Calculated properties

| formula | space group | system | method | remark | result |
|---|---|---|---|---|---|
| Rh(110) contact to InSe monolayer | - | - | r²SCAN+rVV10 | the sheet didn't stay whole | unrelaxed interfacial cleavage energy 2.03 J/m²; sheet-to-surface distance 2.01 Å; work function Φ of the contact 4.56 eV |
| Na₂ZnPO₅H | P2₁/c | - | r2SCAN meta-GGA | - | valence-band hole effective mass at an angle of 5° to a 15 m0; effective mass of holes in the b direction 18 m0; effective hole mass along a direction tilted 5° from the normal to the a–b plane 24 m0 |
| AuRbO(110) | I4/mmm | Rb₂AuO₂-terminated, with 2 Au beneath | r2SCAN meta-GGA | - | surface energy 0.23 J/m² |
| CdZnTe₂(112) [zincblende (110)] covered by AgGaTe₂(110), fit 2 | - | - | r²SCAN+rVV10 | not checked against measurements | band offset VBM(film) − VBM(substrate) 0.24 eV; band offset CBM(film) − CBM(substrate) -0.27 eV |
| V₄O₅F₇ | P1 | - | r²SCAN+U | - | elastic stiffness constant C11 77.7 GPa; elastic stiffness constant C12 5.6 GPa; elastic stiffness constant C13 -10.0 GPa; elastic stiffness constant C22 150 GPa; elastic stiffness constant C23 34.3 GPa; elastic stiffness constant C33 75.2 GPa |
| Pt5Si | C2/m | - | r2SCAN meta-GGA | - | unscreened free-carrier plasma energy ħω_p 4.18 eV; minimum Drude plasma frequency over polarization directions 3.95 eV; energy of the lowest-lying plasmon 19.95 eV; plasmonic quality factor −ε1/ε2 at 633 nm 0.43; total solar absorptance of an opaque surface 34 %; luminous transmittance of a 10 nm thick film 21 % |
| SnAgTm | P6₃mc | hole carriers | HSE06 hybrid DFT | - | S at carrier concentration 1e+18 cm⁻³ and T = 900 K -28 μV K⁻¹; S at carrier concentration 1e+19 cm⁻³ and T = 900 K -28 μV K⁻¹; S at carrier concentration 1e+20 cm⁻³ and T = 900 K -27 μV K⁻¹; S at carrier concentration 1e+21 cm⁻³ and T = 900 K 10 μV K⁻¹ |
| AuPd₃Ba₈ | R-3m | - | r²SCAN+rVV10 | - | computed band gap 0.00 eV |
| AuV₂ | C2/m | ε_biax = +1% in the (100) plane | GGA-PBEsol | - | D(E) averaged from about 0.2 eV below to about 0.2 eV above EF 0.991 states/eV per atom; E_strain 2.189 meV per atom; average in-plane normal stress (+ tensile, − compressive) 2.478 GPa |
| Y2SnC | R-3m | neutral Sn vacancy, 28-atom cell | r²SCAN+SOC | - | D(E) averaged from about 0.4 eV below to about 0.4 eV above EF 0.322 states/eV per atom |
| Al₂Ni₆B | Fm-3m | - | r2SCAN meta-GGA | - | shortest Ni–B distance 1.89 Å; shortest Ni–Al distance 2.57 Å |
| PtLi₂H₆ | Fm-3m | - | r2SCAN meta-GGA | - | G 25.4 GPa; E-modulus 60.7 GPa; Poisson coefficient 0.19; calculated density 4.77 g/cm^3; bulk modulus B 33.1 GPa; elastic anisotropy (universal index) 0.05 |
| VCr3Al | Cm | - | r2SCAN meta-GGA | - | heat of formation -0.09 eV/atom |
| AlZn₃Ag₁₂ | P4/mmm | - | r2SCAN meta-GGA | - | interband part of Im ε(ω) at a photon energy of 0.5 eV 103; interband part of Im ε(ω) at a photon energy of 0.75 eV 28; interband part of Im ε(ω) at a photon energy of 1 eV 12; interband part of Im ε(ω) at a photon energy of 1.25 eV 6.0; interband part of Im ε(ω) at a photon energy of 1.5 eV 3.6; interband part of Im ε(ω) at a photon energy of 2 eV 5.8 |
| Pb2(BO3)F | P63/m | - | r2SCAN meta-GGA | - | strongest infrared line wavenumber 1219 cm⁻¹; maximum IR mode intensity 1770 km/mol; total intensity of the IR-active modes 5736 km/mol; maximum polar-mode LO frequency ωLO 1343 cm⁻¹ |
| VNb₂B₂ | P4/mbm | - | r2SCAN meta-GGA | - | unscreened plasma frequency 4.11 eV; Fermi velocity vF (rms) 4.82 ×10⁵ m/s; ρ0 × λ 15.1 ×10⁻¹⁶ Ω m²; lowest Drude plasma frequency 3.88 eV; ωp,max 4.54 eV; ρλ product along the best axis 12.7 ×10⁻¹⁶ Ω m² |
| Pd₄Zr₃ | R-3 | - | r2SCAN meta-GGA | - | hyperbolic bandwidth 0.00 eV; average interband contribution to Im(ε) in the 800–2500 nm range 43 |
| Pt₄CeCa | F-43m | - | r2SCAN meta-GGA | - | unscreened plasma frequency 3.55 eV; Fermi velocity vF (rms) 3.00 ×10⁵ m/s; ρ0 × λ 13.3 ×10⁻¹⁶ Ω m² |
| wurtzite-stannite ZnAg₂GeS₄ | - | pair of Ag_Zn and Zn_Ag antisite defects, charge: 0 | r2SCAN meta-GGA | - | close anti-site pair energy 0.44 eV |
| rhombohedral Bi₂Te₃ | R-3m | fluorine substitutional on tellurium, Wyckoff position 3a (0, 0, 0) | DD-RSH-CAM | further charges may be stable | ε(-/+) − Ev 0.65 eV; Ec − ε(-/+) 0.07 eV |
| Ni₅GeSi | P4/mmm | ε_biax = +2% in the (110) plane | r2SCAN meta-GGA | - | volume 11.8 Å³/atom |
| Ba₂KRbP₂ | P-4m2 | - | r2SCAN meta-GGA | - | heat of formation -0.84 eV/atom |
| La3ScNi8 | R3m | - | r2SCAN meta-GGA | - | avg. Bader charge (La) 1.11 e; avg. Bader charge (Sc) 1.48 e; avg. Bader charge (Ni) -0.60 e |
| AlLa₃C₃ | Pmma | - | r²SCAN+rVV10 | - | volume 21.7 Å³/atom |